Simulation summary

Q: What does r²SCAN+U give for the platinum chromium titanium oxide Pt2CrTiO6 [Cmmm]?
A: The conventional cell volume (Z = 4) is 448.4 Å³.

Q: What does HSE06 give for TaIrNi4 [F-43m]?
A: The cell volume (Z = 4) is 284.7 Å³.

Task: estimate the r²SCAN result for HfZr3C2 [P-3m1].
Answer: cell volume 205.8 Å³ and number of formula units Z 2

Task: estimate the HSE06 result for the magnesium tantalum niobium oxide Mg4TaNbO9 [P3c1].
Answer: cell volume V (Z = 2) 321.8 Å³ and volume per atom 10.73 Å³